BiB3O6 (Pca21), Sn on Bi's site / r2SCAN with HSE06 band edges / number of unpaired electrons in the +1 charge state 0.00 / number of unpaired electrons in the 0 charge state 1 / number of unpaired electrons in the -1 charge state 0.00
ZrSnTe4 (Cmc21) / DFT (r2SCAN) / volume per atom 33.7 Å^3/atom
triclinic Ba7Ca8Cu(O2)16 (P1) / PBE0 / theoretical lowest direct bandgap 3.92 eV / ρ_calc 4.40 g/cc / signed distance to the hull of all other phases (positive above) 76 meV atom⁻¹
rhombohedral Cs2LiCu3F12 (R-3m) / hybrid DFT (HSE06) / theoretical lowest direct bandgap 3.04 eV / ρ_calc 4.34 g/cc / signed distance to the hull of all other phases (positive above) -28 meV atom⁻¹
TaV2 Laves phase (Fd-3m) / vdW-DF3-opt2 / bulk modulus 206 GPa; vs observed: bulk modulus 194 GPa (C15, 298 K)
Ac2SiI2 (R-3m) / r2SCAN+rVV10 / volume per atom 41.1 Å^3/atom
monoclinic Ta5Cu (C2/m) / hybrid DFT (HSE06) (remark: doubtful: it includes the strain energy of another functional's geometry) / formation energy from the elements 0.08 eV atom⁻¹
orthorhombic CO2 (Pbcn), at a pressure of 1 GPa / GLLB-SC / electron effective mass m* 0.77 m_0
Chevrel phase LiMo6S8 (2-1-13) surface / DFT (r2SCAN) (remark: perhaps lowered by a distortion) / γ_surf 0.57 J m-2
cubic HfAgCu4 (F-43m) / MACE-MPA-0 (machine-learned potential) / longitudinal sound speed in the polycrystalline material 4.477 km/s / transverse sound velocity vt of the polycrystalline aggregate 2.391 km/s / elastic Debye temperature θD 328.9 K
SrV2O6 (100)/hexagonal MoTe2 (0001) interface / r2SCAN+rVV10 / work of separation 0.174 J m-2 / d_min (film–substrate) 3.09 Å / potential step due to the interface dipole 1.37 eV
monoclinic KTbGeS4 (P21) / GW (G0W0 from r2SCAN) (remark: 4f levels left out) / theoretical lowest direct bandgap 4.30 eV / spectral weight of the quasiparticle peak at the VBM 0.78 / Z_CBM 0.80
MgGeP2 (001)/BaSnO3 (100) interface / r2SCAN+rVV10 / d_min (film–substrate) 1.67 Å
Cr3B2 (P4/mbm), (100) surface, ending in half a plane of Cr over B / DFT (r2SCAN) / local magnetic moment of the topmost Cr atoms 3.19 μ_B
tetragonal CaCu2SiSe4 (I-42m) / hybrid DFT (HSE06) / electronic contribution to the dielectric constant 6.23 / refr. index 2.50 / birefringence 0.045 / reflectance in the transparent region below the gap 0.183 / electronic polarizability volume 28.0 Å³ per formula unit
monoclinic Zr3Mn2 (C2/c) / DFT (r2SCAN) / principal EFG component Vzz at the Mn site -3.16 ×10²¹ V/m² / quadrupole asymmetry parameter for manganese 0.70 / Mn quadrupolar coupling magnitude 25.2 MHz / highest ν_NQR(Mn) 7.01 MHz